{"formula": "triclinic K2Au2SnS4", "sg": "P-1", "xc": "r2SCAN+rVV10 and r2SCAN", "Froehlich coupling parameter of the electron polaron": 2.01, "e⁻ polaron binding energy [meV]": 35, "polaron mass for electrons [m_e]": 0.70, "hole polaron coupling constant (Froehlich alpha)": 3.05, "stabilisation energy of the hole polaron [meV]": 56, "m_pol (holes) [m_e]": 2.4}
{"formula": "beta-Y2Si2O7", "sg": "C2/m", "xc": "r²SCAN", "Froehlich coupling parameter of the electron polaron": 2.24, "e⁻ polaron binding energy [meV]": 169, "polaron mass for electrons [m_e]": 0.87, "⟨ħω_LO⟩ [meV]": 73}
{"formula": "orthorhombic K2SiAs2", "sg": "Ibam", "xc": "r2SCAN+rVV10 and r2SCAN", "Froehlich coupling parameter of the electron polaron": 1.64, "e⁻ polaron binding energy [meV]": 38, "polaron mass for electrons [m_e]": 1.1, "hole polaron coupling constant (Froehlich alpha)": 1.96, "stabilisation energy of the hole polaron [meV]": 45, "m_pol (holes) [m_e]": 1.5}
{"formula": "monoclinic fergusonite LuNbO4", "xc": "r²SCAN", "Froehlich coupling parameter of the electron polaron": 3.93, "e⁻ polaron binding energy [meV]": 279, "hole polaron coupling constant (Froehlich alpha)": 3.96, "stabilisation energy of the hole polaron [meV]": 281, "⟨ħω_LO⟩ [meV]": 67}
{"formula": "monoclinic GaNbO4", "sg": "C2/m", "xc": "r²SCAN", "Froehlich coupling parameter of the electron polaron": 3.68, "e⁻ polaron binding energy [meV]": 314, "⟨ħω_LO⟩ [meV]": 82}
{"formula": "rhombohedral Sc6MoO12", "sg": "R-3", "xc": "r²SCAN", "Froehlich coupling parameter of the electron polaron": 6.38, "⟨ħω_LO⟩ [meV]": 77}
{"formula": "monoclinic ordered CuGa0.5Al0.5SeS", "sg": "C2", "xc": "r²SCAN", "Froehlich coupling parameter of the electron polaron": 0.249, "e⁻ polaron binding energy [meV]": 9.9, "polaron mass for electrons [m_e]": 0.19, "hole polaron coupling constant (Froehlich alpha)": 0.533, "stabilisation energy of the hole polaron [meV]": 21, "⟨ħω_LO⟩ [meV]": 40}
{"formula": "CHKN2", "sg": "P212121", "xc": "r2SCAN+rVV10 and r2SCAN", "Froehlich coupling parameter of the electron polaron": 3.80, "e⁻ polaron binding energy [meV]": 146, "polaron mass for electrons [m_e]": 1.5, "hole polaron coupling constant (Froehlich alpha)": 11.4, "⟨ħω_LO⟩ [meV]": 36}
{"formula": "triclinic Bi4MgO8", "sg": "P-1", "xc": "r²SCAN", "Froehlich coupling parameter of the electron polaron": 2.12, "e⁻ polaron binding energy [meV]": 102, "polaron mass for electrons [m_e]": 1.2, "hole polaron coupling constant (Froehlich alpha)": 2.75, "stabilisation energy of the hole polaron [meV]": 134, "m_pol (holes) [m_e]": 2.5}
{"formula": "cubic Pb2SmAl3O8", "sg": "Pn-3m", "xc": "r²SCAN", "Froehlich coupling parameter of the electron polaron": 3.46, "e⁻ polaron binding energy [meV]": 159, "polaron mass for electrons [m_e]": 1.7, "hole polaron coupling constant (Froehlich alpha)": 6.39, "⟨ħω_LO⟩ [meV]": 44}
{"formula": "Sr5Nb4O15", "sg": "P-3c1", "xc": "r²SCAN", "Froehlich coupling parameter of the electron polaron": 4.33, "e⁻ polaron binding energy [meV]": 292, "⟨ħω_LO⟩ [meV]": 64}
{"formula": "orthorhombic Ba3AlO4F", "sg": "Pnma", "xc": "r²SCAN", "Froehlich coupling parameter of the electron polaron": 3.81, "e⁻ polaron binding energy [meV]": 187, "polaron mass for electrons [m_e]": 2.1, "hole polaron coupling constant (Froehlich alpha)": 8.69, "⟨ħω_LO⟩ [meV]": 46}
{"formula": "hexagonal NaBaP", "sg": "P-62m", "xc": "r2SCAN+rVV10 and r2SCAN", "Froehlich coupling parameter of the electron polaron": 1.09, "e⁻ polaron binding energy [meV]": 34, "polaron mass for electrons [m_e]": 0.49, "hole polaron coupling constant (Froehlich alpha)": 1.14, "stabilisation energy of the hole polaron [meV]": 36, "m_pol (holes) [m_e]": 0.50}
{"formula": "orthorhombic CuCoGeS4", "sg": "Imma", "xc": "r²SCAN", "Froehlich coupling parameter of the electron polaron": 0.201, "e⁻ polaron binding energy [meV]": 5.6, "polaron mass for electrons [m_e]": 0.43, "⟨ħω_LO⟩ [meV]": 28}
{"formula": "tetragonal ordered Zr0.75Ti0.25O2", "sg": "I-42m", "xc": "r²SCAN", "Froehlich coupling parameter of the electron polaron": 4.64, "e⁻ polaron binding energy [meV]": 346, "hole polaron coupling constant (Froehlich alpha)": 3.31, "stabilisation energy of the hole polaron [meV]": 240, "m_pol (holes) [m_e]": 4.0, "⟨ħω_LO⟩ [meV]": 69}
{"formula": "cubic CaSc2O4", "sg": "Fd-3m", "xc": "r²SCAN", "Froehlich coupling parameter of the electron polaron": 2.59, "e⁻ polaron binding energy [meV]": 208, "polaron mass for electrons [m_e]": 1.6, "hole polaron coupling constant (Froehlich alpha)": 3.82, "stabilisation energy of the hole polaron [meV]": 312, "m_pol (holes) [m_e]": 4.7}
{"formula": "orthorhombic CaAgPO4", "sg": "Cmcm", "xc": "r²SCAN", "Froehlich coupling parameter of the electron polaron": 2.32, "e⁻ polaron binding energy [meV]": 125, "polaron mass for electrons [m_e]": 0.69, "hole polaron coupling constant (Froehlich alpha)": 5.34, "stabilisation energy of the hole polaron [meV]": 295, "⟨ħω_LO⟩ [meV]": 52}
{"formula": "orthorhombic SrGeSe2", "sg": "Pmc2_1", "xc": "r2SCAN+rVV10 and r2SCAN", "Froehlich coupling parameter of the electron polaron": 1.03, "e⁻ polaron binding energy [meV]": 22, "hole polaron coupling constant (Froehlich alpha)": 1.05, "stabilisation energy of the hole polaron [meV]": 23, "⟨ħω_LO⟩ [meV]": 21}
{"formula": "monoclinic AgInTeS", "sg": "Cc", "xc": "r2SCAN+rVV10 and r2SCAN", "Froehlich coupling parameter of the electron polaron": 0.237, "e⁻ polaron binding energy [meV]": 6.1, "polaron mass for electrons [m_e]": 0.098, "hole polaron coupling constant (Froehlich alpha)": 0.463, "stabilisation energy of the hole polaron [meV]": 12, "⟨ħω_LO⟩ [meV]": 26}
{"formula": "wurtzite GaSb", "sg": "P63mc", "xc": "r2SCAN+rVV10 and r2SCAN", "Froehlich coupling parameter of the electron polaron": 0.040, "e⁻ polaron binding energy [meV]": 1.2, "polaron mass for electrons [m_e]": 0.12, "hole polaron coupling constant (Froehlich alpha)": 0.055, "stabilisation energy of the hole polaron [meV]": 1.6}
{"formula": "tetragonal TbVO4", "sg": "I4_1/amd", "xc": "r²SCAN", "Froehlich coupling parameter of the electron polaron": 2.68, "e⁻ polaron binding energy [meV]": 171, "polaron mass for electrons [m_e]": 2.0, "hole polaron coupling constant (Froehlich alpha)": 5.73, "⟨ħω_LO⟩ [meV]": 62}
{"formula": "delta-Y2S3", "xc": "r²SCAN", "Froehlich coupling parameter of the electron polaron": 1.68, "e⁻ polaron binding energy [meV]": 67, "polaron mass for electrons [m_e]": 0.96, "hole polaron coupling constant (Froehlich alpha)": 1.94, "stabilisation energy of the hole polaron [meV]": 77, "m_pol (holes) [m_e]": 1.4}
{"formula": "orthorhombic CuInHfSe2S", "sg": "Cmcm", "xc": "r²SCAN", "Froehlich coupling parameter of the electron polaron": 1.27, "e⁻ polaron binding energy [meV]": 24, "polaron mass for electrons [m_e]": 0.57, "hole polaron coupling constant (Froehlich alpha)": 1.05, "stabilisation energy of the hole polaron [meV]": 20, "m_pol (holes) [m_e]": 0.38}
{"formula": "orthorhombic MgZnPtO4", "sg": "Imma", "xc": "r²SCAN", "Froehlich coupling parameter of the electron polaron": 1.13, "e⁻ polaron binding energy [meV]": 63, "polaron mass for electrons [m_e]": 0.59, "hole polaron coupling constant (Froehlich alpha)": 2.15, "stabilisation energy of the hole polaron [meV]": 123, "m_pol (holes) [m_e]": 2.7}
{"formula": "orthorhombic Ag2MgF4", "sg": "Cmmm", "xc": "r²SCAN", "Froehlich coupling parameter of the electron polaron": 3.40, "e⁻ polaron binding energy [meV]": 133, "polaron mass for electrons [m_e]": 1.1, "hole polaron coupling constant (Froehlich alpha)": 7.04, "⟨ħω_LO⟩ [meV]": 37}
{"formula": "rhombohedral YIn(BO3)2", "sg": "R-3", "xc": "r²SCAN", "Froehlich coupling parameter of the electron polaron": 2.62, "e⁻ polaron binding energy [meV]": 165, "polaron mass for electrons [m_e]": 1.0, "hole polaron coupling constant (Froehlich alpha)": 4.95, "stabilisation energy of the hole polaron [meV]": 323, "⟨ħω_LO⟩ [meV]": 61}
{"formula": "ThNiSn", "sg": "F-43m", "xc": "r²SCAN", "Froehlich coupling parameter of the electron polaron": 0.103, "e⁻ polaron binding energy [meV]": 2.0, "polaron mass for electrons [m_e]": 0.34, "hole polaron coupling constant (Froehlich alpha)": 0.126, "stabilisation energy of the hole polaron [meV]": 2.5, "m_pol (holes) [m_e]": 0.55}
{"formula": "orthorhombic SrLaAgSe2S", "sg": "Cmcm", "xc": "r2SCAN+rVV10 and r2SCAN", "Froehlich coupling parameter of the electron polaron": 1.95, "e⁻ polaron binding energy [meV]": 50, "polaron mass for electrons [m_e]": 1.2, "hole polaron coupling constant (Froehlich alpha)": 2.08, "stabilisation energy of the hole polaron [meV]": 53, "m_pol (holes) [m_e]": 1.4}
{"formula": "Ca2GeO4", "sg": "Pnma", "xc": "r²SCAN", "Froehlich coupling parameter of the electron polaron": 2.05, "e⁻ polaron binding energy [meV]": 139, "polaron mass for electrons [m_e]": 0.70, "hole polaron coupling constant (Froehlich alpha)": 7.03, "⟨ħω_LO⟩ [meV]": 66}
{"formula": "alpha-ZnCl2", "xc": "r2SCAN+rVV10 and r2SCAN", "Froehlich coupling parameter of the electron polaron": 2.16, "e⁻ polaron binding energy [meV]": 59, "polaron mass for electrons [m_e]": 0.65, "hole polaron coupling constant (Froehlich alpha)": 4.24, "stabilisation energy of the hole polaron [meV]": 120}
{"formula": "hexagonal Sm3CuSnS7", "sg": "P6_3", "xc": "r²SCAN", "Froehlich coupling parameter of the electron polaron": 1.54, "e⁻ polaron binding energy [meV]": 51, "polaron mass for electrons [m_e]": 1.2, "hole polaron coupling constant (Froehlich alpha)": 1.60, "stabilisation energy of the hole polaron [meV]": 52, "m_pol (holes) [m_e]": 1.4}
{"formula": "hexagonal Ga2S3", "sg": "P61", "xc": "r²SCAN", "Froehlich coupling parameter of the electron polaron": 0.835, "e⁻ polaron binding energy [meV]": 28, "polaron mass for electrons [m_e]": 0.33, "hole polaron coupling constant (Froehlich alpha)": 2.02, "stabilisation energy of the hole polaron [meV]": 71, "m_pol (holes) [m_e]": 2.6}